First-principles data

r²SCAN+rVV10 with HSE06 band edges run on rock-salt RbH (Fm-3m), Ba on Rb's site, in equilibrium with the phases into which the crystal would decompose (remark: further charges may be stable) finished: defect formation energy ΔH_D,q (q = +1, E_F = E_V) = -2.15 eV
r²SCAN with HSE06 band edges run on Al₃InP₄ (P4̄3m), missing Al atom, optimal growth conditions for forming the defect finished: defect formation energy ΔH_D,q (q = +3, E_F = E_V) = 1.11 eV, defect formation energy ΔH_D,q (q = +2, E_F = E_V) = 1.83 eV, defect formation energy ΔH_D,q (q = +1, E_F = E_V) = 2.27 eV, defect formation energy ΔH_D,q (q = 0, E_F = E_V) = 3.84 eV, defect formation energy ΔH_D,q (q = -1, E_F = E_V) = 4.74 eV, defect formation energy ΔH_D,q (q = -2, E_F = E_V) = 6.09 eV
r²SCAN with HSE06 band edges run on clinopyroxene MgCaGe₂O₆, Mg-on-Ca antisite, optimal growth conditions for forming the defect finished: defect formation energy ΔH_D,q (q = 0, E_F = E_V) = 0.45 eV
r²SCAN+rVV10 with HSE06 band edges run on ZnCd₂Te₂Se (Cmc2₁), missing Cd atom, optimal growth conditions for forming the defect (remark: further charges may be stable) finished: defect formation energy ΔH_D,q (q = +2, E_F = E_V) = 1.53 eV, defect formation energy ΔH_D,q (q = 0, E_F = E_V) = 1.80 eV, defect formation energy ΔH_D,q (q = -1, E_F = E_V) = 2.15 eV, defect formation energy ΔH_D,q (q = -2, E_F = E_V) = 2.88 eV
r²SCAN with HSE06 band edges run on RuPS (P2₁/c), substitutional Se on the S site, optimal growth conditions for forming the defect finished: defect formation energy ΔH_D,q (q = 0, E_F = E_V) = 0.63 eV, defect formation energy ΔH_D,q (q = -1, E_F = E_V) = 2.16 eV, defect formation energy ΔH_D,q (q = -2, E_F = E_V) = 3.62 eV
r²SCAN with HSE06 band edges run on Ti2SnO6 (P-31m), Ti vacancy, in the growth that favours it most (remark: further charges may be stable) finished: defect formation energy ΔH_D,q (q = +2, E_F = E_V) = 5.07 eV, defect formation energy ΔH_D,q (q = +1, E_F = E_V) = 5.12 eV, defect formation energy ΔH_D,q (q = 0, E_F = E_V) = 6.48 eV, defect formation energy ΔH_D,q (q = -1, E_F = E_V) = 7.90 eV, defect formation energy ΔH_D,q (q = -2, E_F = E_V) = 9.28 eV, defect formation energy ΔH_D,q (q = -3, E_F = E_V) = 11.11 eV
r²SCAN with HSE06 band edges run on tetragonal barium peroxide, substitutional C on the O site, host decomposition products as atomic reservoirs finished: defect formation energy ΔH_D,q (q = +1, E_F = E_V) = 4.13 eV, defect formation energy ΔH_D,q (q = 0, E_F = E_V) = 5.26 eV, defect formation energy ΔH_D,q (q = -1, E_F = E_V) = 8.95 eV, defect formation energy ΔH_D,q (q = -2, E_F = E_V) = 13.14 eV
r²SCAN with HSE06 band edges run on SnCdCu₂Se₃S (Cm), substitutional Mg on the Cu site, optimal growth conditions for forming the defect finished: defect formation energy ΔH_D,q (q = +1, E_F = E_V) = 0.03 eV, defect formation energy ΔH_D,q (q = 0, E_F = E_V) = 0.76 eV
r²SCAN+rVV10 with HSE06 band edges run on MgZnTeSe (R3m), F on Te's site, in the growth that favours it most finished: defect formation energy ΔH_D,q (q = +1, E_F = E_V) = 1.28 eV, defect formation energy ΔH_D,q (q = -1, E_F = E_V) = 4.33 eV
r²SCAN+rVV10 with HSE06 band edges run on In₂AsP (P4̄m2), As-on-In antisite, optimal growth conditions for forming the defect (remark: further charges may be stable) finished: defect formation energy ΔH_D,q (q = +2, E_F = E_V) = 0.54 eV, defect formation energy ΔH_D,q (q = +1, E_F = E_V) = 0.86 eV, defect formation energy ΔH_D,q (q = 0, E_F = E_V) = 1.53 eV
r²SCAN+rVV10 with HSE06 band edges run on AlSr₃P₃ (Cmce), missing Al atom, optimal growth conditions for forming the defect (remark: further charges may be stable) finished: defect formation energy ΔH_D,q (q = +3, E_F = E_V) = 0.30 eV, defect formation energy ΔH_D,q (q = +2, E_F = E_V) = 1.07 eV, defect formation energy ΔH_D,q (q = +1, E_F = E_V) = 1.53 eV, defect formation energy ΔH_D,q (q = 0, E_F = E_V) = 2.69 eV, defect formation energy ΔH_D,q (q = -1, E_F = E_V) = 3.10 eV, defect formation energy ΔH_D,q (q = -2, E_F = E_V) = 3.73 eV
r²SCAN with HSE06 band edges run on alpha-magnesium arsenide, substitutional Li on the Mg site, optimal growth conditions for forming the defect (remark: further charges may be stable) finished: defect formation energy ΔH_D,q (q = +1, E_F = E_V) = 1.77 eV, defect formation energy ΔH_D,q (q = 0, E_F = E_V) = 1.32 eV, defect formation energy ΔH_D,q (q = -1, E_F = E_V) = 1.54 eV